Computed values

[r2SCAN] InPt2Ce2 in P4/mbm: formation energy = -1.12 eV/atom
[r2SCAN+U] LiCuMnO4 in Imma: density = 4.62 g/cm³, energy above competing phases = -23 meV/atom
[r2SCAN+rVV10] CuBa2TeO6 in C2/m: computed band gap = 0.97 eV
[r2SCAN] Sn2Pd2Mg in Pmmn: magnetic moment = 0.00 μB/atom